Calculated properties

Task: estimate the r²SCAN result for Cd3Be2O5 (Cmcm).
Answer: net moment 0.00 μB per atom

Task: estimate the r²SCAN result for NbCo6Ti5 (Cmmm) (at p = 8 GPa).
Answer: net moment 0.54 μB per atom

Q: What does r²SCAN give for Sr2ZnSn3 (P63/mmc)?
A: The net moment is 0.00 μB per atom.

Task: estimate the r²SCAN result for SrNpIrO6 (P-31c).
Answer: net moment 0.00 μB per atom

Task: estimate the r²SCAN result for Li2CuHgF6 (P21/c).
Answer: net moment 0.00 μB per atom

Q: What does r²SCAN give for BaAg2BiF8 (Pmn21)?
A: The net moment is 0.08 μB per atom.

Q: What does HSE03 give for Fe2Mn (C2/m)?
A: The net moment is 0.00 μB per atom.

Task: estimate the r2SCAN+rVV10 result for AsSe2 (P-1).
Answer: net moment 0.00 μB per atom

Task: estimate the r²SCAN result for Na3YF8 (Immm).
Answer: net moment 0.00 μB per atom

Q: What does r²SCAN give for Pb6TiO8 (P21)?
A: The net moment is 0.00 μB per atom.

Task: estimate the r²SCAN result for Pa2FePt3Si4 (P-4m2).
Answer: net moment 0.00 μB per atom

Q: What does r2SCAN+U give for ZnScMo3O8 (Cc)?
A: The net moment is 0.00 μB per atom.